First-principles data

1. cubic ordered In₀.₅Al₀.₅O (space group P2₁3): a calculation of effective masses (r2SCAN on HSE06's structure, without spin-orbit coupling) mh* along the lightest direction 0.37 mₑ, hole effective mass in the heaviest direction 0.37 mₑ, energy separation to the next band at the valence band maximum 0.99 eV, smallest vertical gap to the next band up among states near the conduction band edge 0.00 eV, minimum energy spacing between the highest and second-highest valence bands near the band edge 0.86 eV, magnitude of the exchange splitting of the conduction band edge 0.00 eV
2. orthorhombic LiCaN (space group Pnma): a calculation of effective masses (r2SCAN on HSE06's structure, without spin-orbit coupling) mh* along the lightest direction 1.33 mₑ, hole effective mass in the heaviest direction 10.14 mₑ, energy separation to the next band at the valence band maximum 0.25 eV, smallest vertical gap to the next band up among states near the conduction band edge 0.66 eV, minimum energy spacing between the highest and second-highest valence bands near the band edge 0.03 eV, average effective mass of the heavier carrier (r2SCAN) 2.77 mₑ
3. MgGeN2 (space group I-42d): a calculation of effective masses (r2SCAN on HSE06's structure, without spin-orbit coupling) mh* along the lightest direction 0.88 mₑ, hole effective mass in the heaviest direction 1.39 mₑ, energy separation to the next band at the valence band maximum 0.16 eV, smallest vertical gap to the next band up among states near the conduction band edge 0.67 eV, minimum energy spacing between the highest and second-highest valence bands near the band edge 0.08 eV
4. orthorhombic Cd₄AsSe₂Cl (space group Pmn2₁): r2SCAN mh* along the lightest direction 0.86 mₑ, hole effective mass in the heaviest direction 9.60 mₑ, m*_DOS,h 2.67 mₑ, energy separation to the next band at the valence band maximum 0.18 eV, minimum energy spacing between the highest and second-highest valence bands near the band edge 0.00 eV, energy separation between the VBM and the opposite-spin valence band edge 0.00 eV
5. double perovskite Ba₂ZnWO₆: a calculation of effective masses (r2SCAN on HSE06's structure, without spin-orbit coupling) mh* along the lightest direction 1.06 mₑ, hole effective mass in the heaviest direction 1.06 mₑ, energy separation to the next band at the valence band maximum 0.33 eV, smallest vertical gap to the next band up among states near the conduction band edge 0.69 eV, minimum energy spacing between the highest and second-highest valence bands near the band edge 0.00 eV, average effective mass of the heavier carrier (r2SCAN) 1.58 mₑ
6. trigonal BiSnSbO₆ (space group P312): a calculation of effective masses (r2SCAN on HSE06's structure, without spin-orbit coupling) mh* along the lightest direction 0.54 mₑ, hole effective mass in the heaviest direction 0.77 mₑ, energy separation to the next band at the valence band maximum 1.34 eV, smallest vertical gap to the next band up among states near the conduction band edge 1.90 eV, minimum energy spacing between the highest and second-highest valence bands near the band edge 1.13 eV
7. monoclinic Sr₂BiNbO₆ (space group Pc): a calculation of effective masses (r2SCAN on HSE06's structure, without spin-orbit coupling) mh* along the lightest direction 0.82 mₑ, hole effective mass in the heaviest direction 1.82 mₑ, energy separation to the next band at the valence band maximum 0.05 eV, smallest vertical gap to the next band up among states near the conduction band edge 0.20 eV, minimum energy spacing between the highest and second-highest valence bands near the band edge 0.00 eV, magnitude of the exchange splitting of the conduction band edge 0.00 eV
8. orthorhombic IrPS (space group Pca2₁): a calculation of effective masses (r2SCAN on HSE06's structure, without spin-orbit coupling) mh* along the lightest direction 0.60 mₑ, hole effective mass in the heaviest direction 0.97 mₑ, energy separation to the next band at the valence band maximum 0.19 eV, smallest vertical gap to the next band up among states near the conduction band edge 0.98 eV, minimum energy spacing between the highest and second-highest valence bands near the band edge 0.00 eV, magnitude of the exchange splitting of the conduction band edge 0.00 eV
9. monoclinic SiAsH (space group P2₁/m): a calculation of effective masses (r2SCAN on HSE06+D3's structure, without spin-orbit coupling) mh* along the lightest direction 0.20 mₑ, hole effective mass in the heaviest direction 11.49 mₑ, energy separation to the next band at the valence band maximum 0.72 eV, smallest vertical gap to the next band up among states near the conduction band edge 0.21 eV, minimum energy spacing between the highest and second-highest valence bands near the band edge 0.58 eV